- C14H8AgN5 (C2/c), (110) surface, ending in Ag over N, H and N: r²SCAN+rVV10 surface energy 0.3 J/m²
- Nb2Fe3Ni (No. 194): r²SCAN net magnetic moment 0.0 μB per atom
- Fe2Rh (No. 164): r²SCAN colour CIELAB (L*) 79, colour CIELAB (a*) 4, colour CIELAB (b*) 0.00, colour CIELAB (C*) 4
- NaZnGaBr4 (No. 11): r²SCAN+rVV10 energy above hull 78 meV/atom, cohesive energy 2.75 eV/atom, density 4.01 g/cm³
- Rh2SiSb (No. 11): r²SCAN nearest neighbours (Rh–Si) 2.38 Å, nearest neighbours (Rh–Sb) 2.63 Å
- Mg2CrF6 (No. 136): HSE sizes of the largest moments within atomic spheres (Cr) 3.18 μB
- Co3TiO8 (No. 186): r²SCAN+U shifted to the HSE06 gap refractive index at long wavelengths 2.79, electronic permittivity 7.79, refractive index at 589 nm 3.13, birefringence at long wavelengths 0.175, birefringence at 589 nm 0.193, onset of direct absorption at 1 per μm 2.57 eV
- PtNiGeSi (No. 26): r²SCAN density 10.36 g/cm³, mean distance to the nearest neighbour 2.341 Å, lattice constant a 3.520 Å, lattice constant b 5.937 Å, lattice constant c 5.436 Å, mean distance from the Pt site to its 10 nearest neighbours 2.680 Å
- RbSrMnCl5 (C2/c): HSE sizes of the largest moments within atomic spheres (Mn) 4.36 μB
- Pt2AgSn4 (No. 166): HSE density of states within about 0.4 eV of the Fermi level 0.304 states/eV per atom
- BaSr2Ca9 (P4/mmm): r²SCAN site moments (Ba) 0.07 μB, site moments (Sr) 0.07 μB
- NaCrPo2 (No. 164): HSE theoretical gap of one spin 2.27 eV
- Sr2MgCrN4 (Pmmn): r²SCAN highest polar longitudinal frequency 951 cm-1
- PbSe (I4/mmm): r²SCAN+rVV10 exfoliation energy 16.7 meV/Å², exfoliation energy 79 meV/atom, exfoliation energy from a better stacking 30.4 meV/Å², layer ionisation energy 4.60 eV
- MgSnSSe (No. 186), at the lattice parameters of CdSnSSe: rev-vdW-DF2 onset of strong absorption (10 per μm) 2.028 eV, reflectance at 589 nm 32.80 %, refractive index at 589 nm 3.574, extinction coefficient at 589 nm 0.594, refractive index at 193 nm 1.537, extinction coefficient at 193 nm 1.813
- Hf4NiGe (No. 97): MACE-MPA-0 (machine-learned potential) elastic constant C44 59.42 GPa, Poisson's ratio (Hill average) 0.331, longitudinal speed of sound in a polycrystal 4.071 km/s, transverse speed of sound in a polycrystal 2.048 km/s, elastic Debye temperature 256.9 K